Computed values

According to r²SCAN, HoAu3 (Pmmn) has a colour parameter L* of 82, an a* value of 0.00, a color parameter b* of 12 and a chroma in the CIE L*a*b* colour space of 12.
At the r2SCAN + spin-orbit coupling level, mobile electrons in PdGeSeS$_{2}$ (C2/m) shows a (S²σ/τ)_max at T = 300 K subject to abs(S) ≥ 100 μV/K of 8.1 ×10¹⁰ W/(m K² s) and a (S²σ/τ)_max at T = 600 K subject to abs(S) ≥ 100 μV/K of 30 ×10¹⁰ W/(m K² s).
At the r²SCAN level, Mg6MnSe8 (Fm-3m) shows a Mg-projected ⟨ω$_{ph}$⟩ of 206 cm-1, a Mn-projected ⟨ω$_{ph}$⟩ of 209 cm-1 and a Se-projected ⟨ω$_{ph}$⟩ of 136 cm-1.
According to r2SCAN+rVV10, Ag$_{3}$Bi$_{3}$MnSe$_{8}$ (R-3m) has a logarithmic derivative of the magnetic moment with respect to volume of -0.03 and a B of 55.7 GPa.
At the r²SCAN level, a neutral O vacancy defect (Vac$_{\mathrm{O}}$) in pre-perovskite PbTiO$_{3}$ (I4/m) (site 8h at 0.21 0.33 0, O-rich) shows an E$_{f}$ (unrelaxed) of 5.10 eV and a Δμ$_{tot}$ of 0.0 μ_B.
According to PBEsol, Pd$_{2}$CuAl$_{4}$ (P4/mmm) has a formation enthalpy of -0.6 eV per atom.
According to WC, AgTlSe$_{2}$ (R-3m) (+1.2% biaxial strain in the (11-20) plane) has a theoretical electronic band gap of 0.0 eV. Experiment gives unstrained AgTlSe2 (phase not stated) a band gap of 0.7 eV.
At the r²SCAN level, lithium sodalite (Li$_{4}$Al$_{3}$Si$_{3}$O$_{12}$Cl) shows a wavenumber of the most intense infrared band of 941 cm-1, an intensity of the strongest IR band of 4932 km/mol, a ΣI_IR of 13564 km/mol and a highest infrared-active longitudinal optical mode frequency of 1051 cm-1.
At the r²SCAN level, NiSiAsP$_{2}$ (Cm) shows an electronic density of states at the Fermi level N(E$_{F}$) of 0.28 per eV per atom.
At the r2SCAN+U level, spinel Ni$_{2}$GeO$_{4}$ shows a magnetic moment of 0.0 μB/atom.
According to MACE-MPA-0 (machine-learned potential), Cd3Hg2ZnTe6 (P3m1) has a B$_{0}$ of 35 GPa.
According to r²SCAN, Rh$_{3}$Pt$_{4}$ (Immm) has a stiffness coefficient c$_{44}$ of 125 GPa, a stiffness coefficient c$_{55}$ of 77.2 GPa and a stiffness coefficient c$_{66}$ of 126 GPa.